| formula | space group | case | theory | remark | result | measured |
|---|---|---|---|---|---|---|
| Ag2GeO3 | P212121, no. 19 | vanadium incorporated on the germanium sublattice, at the chemical potentials of the host's decomposition phases | r2SCAN with HSE06 band edges | - | energy of formation for net charge 0 with the electron chemical potential at the VBM 1.05 eV | - |
| chalcopyrite BeGeP2 | - | lithium incorporated on the beryllium sublattice (Li_{Be}), in the growth environment that most promotes this defect | r2SCAN with HSE06 band edges | - | defect formation energy at mid-gap 0.99 eV | - |
| K3VO4 | I-42m | (100) surface, 5.6 Å film | r2SCAN meta-GGA | - | specific surface energy 0.29 J m⁻² | - |
| grossite (CaAl4O7) | - | lanthanum incorporated on the calcium sublattice (La_{Ca}), in the growth environment that most promotes this defect | r2SCAN with HSE06 band edges | further charges may be stable | defect formation energy at mid-gap -1.05 eV | - |
| Cd3BeTe4 | I-42m | interstitial Te | r2SCAN+rVV10 with HSE06 band edges | - | (+1/0) defect level above the top of the valence band 0.32 eV; donor ionization energy (+1/0) 1.75 eV | - |
| YRh3Sn2 intermetallic | P6/mmm, no. 191 | - | r2SCAN meta-GGA | - | σ_abs/V for a small spherical nanoparticle in water at λ = 400–700 nm 22 μm²/μm³; σ_abs/V for a small spherical nanoparticle in water at λ = 700–1350 nm 3.6 μm²/μm³ | - |
| Rb2HgSnSe4 | I-42m | - | GGA-PBEsol | - | effective mass of electrons 0.22 mₑ | - |
| nickel oxide (NiO) | Fm-3m, no. 225 | - | HSEsol | - | highest Γ-point phonon frequency including LO-TO splitting 601 cm⁻¹; ωLO(Γ) 601 cm⁻¹ | zone-centre LO phonon = 573 cm⁻¹ |
| Ca2Ir2Zn intermetallic | Immm, no. 71 | - | r2SCAN meta-GGA | - | d ln M/d ln V 2.59; bulk modulus of elasticity 90.5 GPa | - |
| BSeS | P-1, no. 2 | - | r2SCAN+rVV10 shifted to the HSE06 gap | - | RI (long-wavelength limit) 2.25; electronic part of the relative permittivity (εel) 5.05; n(589 nm) 2.39; static electronic birefringence 0.723; optical birefringence at 589 nm 0.891; Abbe no. 9.8 | - |
| bismuth zirconium tantalum oxide (BiZrTaO6) | P-31c, no. 163 | - | r2SCAN meta-GGA | - | in-plane (ab) hole effective mass 0.58 mₑ; effective mass of holes in the c direction 0.63 mₑ | - |
| TbB3O6 | Pbcn, no. 60 | - | r2SCAN, quasi-harmonic to first order | - | mean linear thermal expansion coefficient at room temperature from r2SCAN 5.8 ppm/°C; mean linear CTE (300–1000 K, r2SCAN) 7.3 ppm/°C; thermodynamic Gruneisen parameter γth at room temperature from the r2SCAN meta-GGA 0.92; thermal pressure coefficient αK_T at room temperature calculated with r²SCAN 2.19 MPa/K; coefficient of thermal expansion αa in the a direction at room temperature calculated with r2SCAN 1.2 ppm/°C; linear thermal expansion coefficient along the b axis at room temperature (r2SCAN) 11.6 ppm/°C | - |
| Sc3NiIr2Sn3 intermetallic | P-62m, no. 189 | - | r2SCAN meta-GGA | - | imaginary part of the interband dielectric function at 0.5 eV 35; imaginary part of the interband dielectric function at 0.75 eV 17; imaginary part of the interband dielectric function at 1 eV 15; imaginary part of the interband dielectric function at 1.25 eV 26; imaginary part of the interband dielectric function at 1.5 eV 30; imaginary part of the interband dielectric function at 2 eV 19 | - |
| Sc4Pt2In5 | Pbam | - | r2SCAN meta-GGA | - | ρ 8.15 g/cm³; energy above the convex hull of competing phases 35 meV/atom; crystal binding energy relative to isolated atoms 4.38 eV atom⁻¹; total DOS at the Fermi energy 0.54 per eV per atom | - |
| YTiTaIr2 | I-4m2 | - | r2SCAN meta-GGA | - | worst-axis ρ0λ 19.0 ×10⁻¹⁶ Ω m² | - |
| (H3O)Mn7FeO16 | P1 | - | r2SCAN+U | - | formation energy per atom -1.69 eV atom⁻¹ | - |